Simulation summary

We ran LDA on Zr3CN2 (C2/m) (remark: doubtful: it includes the strain energy of another functional's geometry) and found that its energy relative to the C2/m order with 50% unlike pairs is -2.932 meV/atom.